When TiPtO4 in I41md is calculated with vdW-DF-C09, the electron effective mass m* is 0.91 m_0.
When the Mo(111)/Ba<sub>2</sub>Bi<sub>2</sub>O<sub>5</sub>(10-1) interface is calculated with r2SCAN+rVV10 (remark: this method failed a lab check: work of separation), the W<sub>sep</sub> is 2.36 J/m².
We ran r²SCAN on KZrF<sub>5</sub>·H<sub>2</sub>O in P2<sub>1</sub>/c, #14 and found that its electron effective mass m* is 23.00 m_0.
We ran r2SCAN+rVV10 on P-3m1 MgCl2(0001) on P-3m1 Mg3Nb6O11(10-10) and found that its W<sub>sep</sub> is 0.583 J/m², its smallest cross-interface atomic separation is 1.92 Å and its potential step due to the interface dipole is 0.142 eV.
When AgCu4F7 in Imm2 is calculated with r²SCAN, the silver phonon band centre is 63 cm-1, the copper phonon band centre is 187 cm-1 and the fluorine phonon band centre is 269 cm-1.
We ran HSE06 on the point defect V<sub>Se</sub> in Ba<sub>3</sub>Bi<sub>2</sub>Se<sub>6</sub> in C2/m, #12 (4i site at (0.19, 0, 0.25)) (remark: further charges may be stable) and found that its (2+/+) CTL above the VBM is 1.24 eV, its (2+/+) CTL below the CBM is 0.00 eV, its (+/0) CTL above the VBM is 1.24 eV and its (+/0) CTL below the CBM is 0.00 eV.
We ran r2SCAN+rVV10 with HSE06 band edges on a CuSe<sub>2</sub>(101)/PtO<sub>2</sub>(110) Schottky contact (remark: this method failed a lab check: a barrier's change between two metals on one substrate) and found that its φ<sub>Bn</sub> is 0.93 eV and its φ<sub>Bp</sub> is 1.18 eV.
We ran PBEsol+DMFT on Pt2NiSi3 in R3m (-2% biaxial strain in the (11-20) plane) and found that its maximum PM-phase persistent d-shell moment is 0.052 μB, its max. instantaneous d moment is 0.992 μB and its mass enhancement m*/m is 1.158.
When CoFeF<sub>5</sub> in Immm, #71 is calculated with HSE06, the high-frequency relative permittivity is 2.47, the n is 1.57, the Δn is 0.054, the normal-incidence reflectivity from ε<sub>∞</sub> is 0.049 and the clamped-ion polarisability is 7.16 Å³ per formula unit.
We ran r2SCAN+rVV10 on SbXeF<sub>7</sub> in P2<sub>1</sub>/c, #14 and found that its NN Sb–F separation is 1.87 Å and its NN Xe–F separation is 1.91 Å.
When SbTeSe in C2/m, #12 (at T = 300 K) is calculated with r2SCAN+rVV10, the cubic anharmonic force as a percentage of the harmonic force at classical thermal displacements is 20, the four-phonon share of heat-carrying phonon scattering in per cent is 12 and the 100 × κ<sub>C</sub>/(κ<sub>P</sub> + κ<sub>C</sub>) is 10.
When Ba<sub>5</sub>P<sub>3</sub> in P6<sub>3</sub>/mcm, #193 is calculated with r2SCAN+rVV10, the first-order pressure coefficient of the electronic gap is 13.9 meV/GPa, the theoretical derivative of the band gap with respect to ln V is -0.43 eV, the theoretical volume deformation potential of the minimum direct band gap is -0.86 eV, the log-log slope of magnetic moment versus volume is 0.03 and the inverse volume compressibility is 31.0 GPa.
When La2Pd3PtP4 in P-4m2 is calculated with r²SCAN, the real permittivity ε′ at 633 nm is 3.1 and the imaginary dielectric function ε<sub>2</sub>(633 nm) is 13.
We ran r²SCAN on Ca<sub>5</sub>Cu<sub>2</sub> in C2/c, #15 and found that its modulus of rigidity (G) is 11.1 GPa, its Young's modulus E is 29.2 GPa, its negative ratio of transverse to axial strain is 0.32, its calculated density is 2.49 g/cc, its inverse volume compressibility is 26.4 GPa and its universal anisotropy is 1.0.
We ran r2SCAN+rVV10 on the Sc<sub>2</sub>Ni<sub>2</sub>In (001) surface in P4/mbm, #127 (spin polarisation off) and found that its E<sub>surf</sub> is 1.78 J/m².
When a (0001) film of Ru<sub>4</sub>Co (parent-cubic {111} orientation, thickness of about 11 Å, with replacement of the outermost ruthenium by iron) is calculated with LDA (remark: doubtful), the net magnetic moment μ is 0.40 μ_B/atom.
We ran r2SCAN+rVV10 on Tl3PbBr5 in P41 and found that its ΔE<sub>hull</sub> is 7 meV per atom, its atomisation energy per atom is 2.95 eV per atom, its calculated density is 7.00 g/cc and its E<sub>form</sub> (SOC) is -0.905 eV per atom. When Tl3PbBr5 (orthorhombic, P212121) is measured, the density is 6.8 g/cm³.
When RbAl(SO<sub>4</sub>)<sub>2</sub> (rubidium aluminium sulfate) in P-3m1, #164 is calculated with r²SCAN, the main component V<sub>zz</sub> of the EFG tensor at Rb is 2.60 ×10²¹ V/m², the EFG asymmetry parameter η at the Rb site is 0.00, the magnitude of the Rb quadrupole coupling constant is 8.39 MHz, the highest NQR transition frequency for Rb is 4.20 MHz, the main component V<sub>zz</sub> of the EFG tensor at Al is 0.37 ×10²¹ V/m² and the EFG asymmetry parameter η at the Al site is 0.00.
When Ti<sub>5</sub>Ru<sub>6</sub>Zn in Immm, #71 is calculated with r²SCAN, the average net Bader charge per Ti atom is 1.44 e, the average net Bader charge per Ru atom is -1.23 e and the average net Bader charge per Zn atom is 0.18 e.
When Ti<sub>3</sub>MoSi<sub>4</sub> in Cmc2<sub>1</sub>, #36 is calculated with HSEsol, the average DOS within approximately ±0.4 eV of the Fermi level is 0.440 states/eV per atom.
When Nb<sub>2</sub>Sb<sub>3</sub>S<sub>4</sub> in P2<sub>1</sub>/m, #11 is calculated with r2SCAN+D3, the volume is 22.5 A^3/atom.
We ran HSE06 on Sr<sub>2</sub>MgSb<sub>2</sub> in Cmc2<sub>1</sub>, #36 and found that its theoretical bandgap is 1.36 eV.
We ran r²SCAN on Zr<sub>2</sub>Fe in I4/mcm, #140 and found that its real permittivity ε′ at 633 nm is -5.1 and its imaginary dielectric function ε<sub>2</sub>(633 nm) is 22.
When Au7In2SnSb2 in C2/m is calculated with r²SCAN, the absorption cross section per particle volume (C<sub>abs</sub>/V) for a small sphere immersed in water, 400 to 700 nm is 15 μm²/μm³ and the absorption cross section per particle volume (C<sub>abs</sub>/V) for a small sphere immersed in water, 700 to 1350 nm is 2.9 μm²/μm³.
We ran r2SCAN+rVV10 on C<sub>8</sub>H<sub>14</sub>Cu<sub>2</sub>N<sub>6</sub>O<sub>5</sub> in C2/c, #15 and found that its hole mass along an axis tilted 3° from [101] is 16 m_0 and its hole mass along an axis tilted 16° from [10−1] is 44 m_0.
When MgPtGa in P6<sub>3</sub>/mmc, #194 is calculated with r²SCAN, the N(E<sub>F</sub>) with SOC is 0.30 per eV per atom.
When Pd<sub>3</sub>V<sub>2</sub>S<sub>8</sub> in P-3m1, #164 is calculated with HSE06 + SOC, the σ/τ (undoped, 900 K) is 0.00031 ×10¹⁸ per Ω m s.
When CuInGeS<sub>4</sub> in I-4, #82 is calculated with WC, the volume is 21.8 A^3/atom.
When TiZrGe in I4/mmm, #139 is calculated with MACE-MPA-0 (machine-learned potential), the bulk modulus K is 117 GPa.
When PtCoO<sub>2</sub> in R-3m, #166 (-2% [1-100] uniaxial strain) is calculated with r²SCAN, the volume is 10.1 A^3/atom.
When B<sub>2</sub>NP in I-42d, #122 (under biaxial strain of -2.4% in the (001) plane) is calculated with PBEsol on HSE06 bands + SOC (remark: doubtful), the μ<sub>n</sub> (∥ strain plane, avg., 300 K) is 769.6 cm²/(V s) and the hole mobility μ<sub>⊥</sub> at 300 K (perpendicular to the strain plane) is 342.6 cm²/(V s).
When Sr2SnGe2 in P4/mbm is calculated with r²SCAN, the partial DOS of Sr 4d states at E<sub>F</sub> per eV and Sr atom is 0.26, the partial DOS of Sn 5s states at E<sub>F</sub> per eV and Sn atom is 0.13, the partial DOS of Sn 5p states at E<sub>F</sub> per eV and Sn atom is 0.29, the partial DOS of Ge 4s states at E<sub>F</sub> per eV and Ge atom is 0.049 and the partial DOS of Ge 4p states at E<sub>F</sub> per eV and Ge atom is 0.51.